Computed values

When CsTlHfF6 [P312] is calculated with r2SCAN, the hole mass (in the ab plane) is 7.0 m_e and the hole mass (along c) is 33 m_e.
When cesium beryllium phosphate [Pnma] is calculated with r2SCAN, the hole mass (along b) is 1.1 m_e and the hole mass (along c) is 1.2 m_e.
We ran r2SCAN on Li2Ca2P6O18·8H2O [P-1] and found that its hole mass (at 18° from the normal to the ac plane) is 16 m_e.
We ran r²SCAN+U on CoFeF4 [Pnc2] and found that its hole mass (along a) is 18 m_e.
When CsK5I6 [C2/m] is calculated with r²SCAN+rVV10, the hole mass (along [101]) is 2.2 m_e, the hole mass (along b) is 2.6 m_e and the hole mass (along [10−1]) is 2.8 m_e.
We ran r²SCAN+rVV10 on C26H22CuN8O12 [P-1] and found that its hole mass (at 5° from [101]) is 13 m_e and its hole mass (at 5° from the normal to the ac plane) is 47 m_e.
When C14H32CaN10O16 [P-1] is calculated with r²SCAN+rVV10, the hole mass (at 2° from a) is 21 m_e.
When LiH2C5O4 [P-1] is calculated with r2SCAN, the hole mass (at 14° from the normal to the bc plane) is 4.2 m_e, the hole mass (at 13° from [01−1]) is 7.6 m_e and the hole mass (at 12° from [011]) is 31 m_e.
We ran r²SCAN+U+rVV10 on Rb3Mo2Cl9 [P6_3/mmc] and found that its hole mass (in the ab plane) is 3.1 m_e.
When (C4H6O2N2)(C4H4O4) [P-1] is calculated with r²SCAN+rVV10, the hole mass (at 12° from [1−10]) is 1.6 m_e, the hole mass (at 14° from [10−1]) is 3.7 m_e and the hole mass (at 28° from [111]) is 25 m_e.
When C16H9ClF3N3O2 [Pc] is calculated with r²SCAN+rVV10, the hole mass (along b) is 2.1 m_e.
When LaGdO2I2 [P4mm] is calculated with r²SCAN+rVV10, the hole mass (in the ab plane) is 0.71 m_e and the hole mass (along c) is 2.0 m_e.